## Ba₄HgO (space group Cmcm)
rev-vdW-DF2 results
volume of the unit cell: 1050 Å³
number of atoms in the cell: 24

## antifluorite Mg2Ge (space group Fm-3m)
r2SCAN results
volume of the unit cell: 256.6 Å³
number of formula units Z: 4

## ScGaO3 (space group Pnma)
PET-MAD-S 1.6 (machine-learned potential) results
volume of the unit cell: 201.0 Å³
number of formula units Z: 4
volume per atom: 10.05 Å³

## CaFe₂Si₂ (space group I4/mmm)
r2SCAN results
volume of the unit cell: 158.0 Å³
number of atoms in the cell: 10

## Cd4ZnSTe4 (space group Imm2)
PBEsol results
volume of the unit cell: 617.6 Å³
number of atoms in the cell: 20
volume per atom: 30.88 Å³

## calcium molybdate (space group P2/c)
r2SCAN results
volume of the unit cell: 153.5 Å³
number of atoms in the cell: 12

## cubic perovskite SrNbO₃ (space group Pm-3m)
r2SCAN results
volume of the unit cell (Z = 1): 65.80 Å³

## Ag2Cu2TiS4 (space group I-42m)
HSE06 results
volume of the unit cell: 364.3 Å³
number of formula units Z: 2
volume per atom: 20.24 Å³

## WTeO6 (space group R-3)
PBEsol results
volume of the unit cell (hexagonal axes, 24 atoms): 292.3 Å³

## GaB3N2As2 (space group Pmm2)
rev-vdW-DF2 results
volume of the unit cell: 116.9 Å³
number of formula units Z: 1

## SrCdSbF (space group P4/nmm)
SevenNet-l3i5 (machine-learned potential) results
volume of the unit cell: 196.3 Å³
number of atoms in the cell: 8
volume per atom: 24.53 Å³

## LiNbTe₂ (space group P6₃/mmc)
LAK results
volume of the unit cell: 193.1 Å³
number of formula units Z: 2

## Nb₄Ag₃Al₆Si₃ (space group Pmm2)
PET-OMat-S (machine-learned potential) results
volume of the unit cell: 260.2 Å³
number of formula units Z: 1

## chalcopyrite silver indium telluride
PBEsol results
volume of the unit cell (Z = 4): 528.0 Å³

## CsCu₂Br₃ (space group Cmcm)
PBEsol results
volume of the unit cell (24 atoms): 694.1 Å³

## ZnCd₅Be₂S₄Te₄ (space group Cm)
PBEsol results
volume of the unit cell: 816.0 Å³
number of formula units Z: 2

## ZnPbO₃ (space group R32)
r2SCAN results
volume of the unit cell (hexagonal axes): 370.1 Å³
number of atoms in the cell: 30
volume per atom: 12.34 Å³

## K₃H₂I (space group P-3m1)
r²SCAN+rVV10 results
volume of the unit cell: 175.1 Å³
number of atoms in the cell: 6

## Mo₂Co (space group Fm-3m)
rev-vdW-DF2 results
volume of the unit cell: 185.8 Å³
number of atoms in the cell: 12

## K2Rb3AuO2Te (space group Pmm2)
PBEsol+D3(BJ) results
volume of the unit cell (Z = 1): 269.8 Å³

## Sb₄Se₃S₃ (space group Pmn2₁)
PBE+D3(BJ) results
volume of the unit cell: 500.5 Å³
number of formula units Z: 2

## Ba₆SrCa₂Zn₃ (space group Cmm2)
PET-MAD-S 1.6 (machine-learned potential) results
volume of the unit cell (Z = 2): 1035 Å³

## ditungsten nitride (space group P-3m1)
PET-MAD-S 1.6 (machine-learned potential) results
volume of the unit cell: 36.51 Å³
number of formula units Z: 1

## ScZrLiZn (space group P4mm)
MACE-MPA-0 (machine-learned potential) results
remark: doubtful: it relaxed to a cell whose proportions differ from the given one's by over 8%
volume of the unit cell (4 atoms): 76.39 Å³
volume per atom: 19.10 Å³